Q: What does PBEsol+DMFT give for FePt4Ni4 (space group I4/mmm)?
A: The largest lasting magnetic moment of any d shell in the paramagnetic regime is 2.784 Bohr magnetons and the maximum equal-time d-shell moment is 2.958 Bohr magnetons.

Task: estimate the DFT (r2SCAN) result for Ag2Sb (space group C2/m).
Answer: volume 21 Å^3/atom

Q: What does DFT (r2SCAN) give for CaBiGa2O6 (space group R3)?
A: The modulus of rigidity (G) is 68.6 GPa, the modulus of elasticity in tension is 178 GPa, the Poisson ratio is 0.30, the volumetric mass density is 6.96 g/cm^3, the B is 142 GPa and the universal anisotropy factor AU is 0.46.

Q: What does DFT-PBEsol give for Ni2MnCu (space group C2/c) (remark: not the ground state; doubtful: the cell and its end members may not have kept one structure)?
A: The enthalpy of mixing ΔH_mix from the Pmmn end members NiCu and NiMn is 38.79 meV/atom.

Task: estimate the PET-MAD-S 1.6 (machine-learned potential) result for ordered Al0.6Ga0.4As (space group Imm2) (remark: without LO-TO splitting).
Answer: ω_max(Γ) 365 cm⁻¹

Q: What does DFT (r2SCAN) give for the 119Sn Mössbauer spectrum of CaPt4Sn2 (space group P42/mnm)?
A: The isomer shift (IS) at the Sn site relative to CaSnO3 or SnO2 is 1.54 mm/s, the Mössbauer quadrupole splitting of tin is -1.13 mm/s, the electric field gradient Vzz at Sn is 13.6 ×10²¹ V/m² and the quadrupole asymmetry parameter for tin is 0.10.

Q: What does DFT (r2SCAN) give for SrLaPt2Ga2 (space group P-3m1)?
A: The 4d-projected local density of states at the Fermi level per eV per strontium atom is 0.41, the 5d-projected local density of states at the Fermi level per eV per lanthanum atom is 0.66, the 4f-projected local density of states at the Fermi level per eV per lanthanum atom is 0.099, the 5d-projected local density of states at the Fermi level per eV per platinum atom is 0.25, the 4s-projected local density of states at the Fermi level per eV per gallium atom is 0.043 and the 4p-projected local density of states at the Fermi level per eV per gallium atom is 0.71.

Q: What does r2SCAN+rVV10 give for C12H13N3 (space group P-1)?
A: The electron effective mass mn* (density of states) is 3.3 mₑ, the effective conduction band density of states (300 K) is 1.5e+20 cm⁻³, the CB1–CB2 separation is 0.34 eV, the effective hole mass is 6.9 mₑ, the hole DOS effective mass is 8.0 mₑ and the Nv at room temperature is 5.7e+20 cm⁻³.

Q: What does r2SCAN+U give for Ba2Ni(OH)6 (space group P21/c)?
A: The elastic stiffness constant C11 is 55.1 GPa, the elastic stiffness constant C12 is 38.9 GPa, the elastic stiffness constant C13 is 41.5 GPa, the elastic stiffness constant C22 is 50.4 GPa, the elastic stiffness constant C23 is 30.4 GPa and the elastic stiffness constant C33 is 76.0 GPa.

Task: estimate the DFT (r2SCAN) result for PtRh5Te8 (space group F-43m).
Answer: interband ε2 at 0.5 eV 67, interband ε2 at 0.75 eV 35, interband ε2 at 1 eV 19, interband ε2 at 1.25 eV 22, interband ε2 at 1.5 eV 18 and interband ε2 at 2 eV 20

Task: estimate the DFT (r2SCAN) result for TiMo4Ga2 (space group Pmm2).
Answer: formation energy with respect to competing phases 20 meV/atom, E_coh per atom 4.96 eV per atom and density of states at the Fermi level 0.45 per eV per atom

Task: estimate the GW (G₀W₀@HSE06) result for ordered Hg0.5Cd0.5Se (space group Pmn21).
Answer: theoretical Eg 0.8 eV

Q: What does r2SCAN+U give for Sr2Mn2CmO7 (space group I4mm)?
A: The modulus of the Mn atomic spin moment with SO coupling is 3.07 Bohr magnetons, the absolute local spin moment on curium including SOC is 6.17 Bohr magnetons and the spin contribution to the total magnetic moment with SOC is 0.17 μB per formula unit.

Q: What does DFT (r2SCAN) give for Ba2Ga2O5 (space group Imma)?
A: The convex hull distance ΔE_hull is 100 meV/atom, the E_coh per atom is 5.13 eV per atom and the volumetric mass density is 6.31 g/cm^3.

Q: What does TM give for Cr2Ir (space group Fd-3m) (ε_biax = +0.5% in the (001) plane)?
A: The volume is 12 Å^3/atom.

Task: estimate the r2SCAN, harmonic result for Al2TiO5 (space group Pnma).
Answer: r²SCAN maximum phonon frequency ω_max 989 cm⁻¹, minimum phonon frequency at zone-boundary points that double the primitive cell (r2SCAN, imaginary shown as negative) 76 cm⁻¹ and band-edge frequency ratio f_upper/f_lower of the first phononic bandgap calculated with r2SCAN (1 if no gap exists) 1